Computed values

Ca$_{3}$Ga$_{2}$P$_{4}$ (No. 15) | r2SCAN + SOC | S$_{undoped}$(900 K): 347 μV/K
YSc$_{5}$N$_{6}$ (No. 12) | HSE06 + SOC | Seebeck coefficient along the maximum-conductivity direction at zero doping and T = 600 K: -284 μV/K | Seebeck coefficient along the maximum-conductivity direction at zero doping and T = 900 K: -193 μV/K | S (undoped, second-best conducting axis, 600 K): -281 μV/K | S (undoped, second-best conducting axis, 900 K): -187 μV/K | Seebeck coefficient α without doping (third most conductive axis, T = 600 K): -238 μV/K | Seebeck coefficient α without doping (third most conductive axis, T = 900 K): -170 μV/K
MoSBr (No. 216) | r2SCAN + SOC (remark: The undoped crystal's own electrons and holes change the coefficient by 10 μV/K or more up to 10¹⁸ per cm³ at 600 K and up to 10²⁰ at 900 K, and the second set's often at heavier doping and lower temperature too. Those values, of which some even have their sign reversed, hang on the gap, and on giving electrons and holes the same relaxation time. r2SCAN usually makes a gap too narrow. HSE06 gives these bands a gap of 1.72 eV; The holes are so heavy that they may hop rather than move in bands, which the calculation assumes) | S$_{undoped}$(600 K): -849 μV/K | S$_{undoped}$(900 K): -597 μV/K
Cs$_{2}$SiP$_{2}$ (No. 72) | r2SCAN + SOC | S$_{undoped}$(900 K): -161 μV/K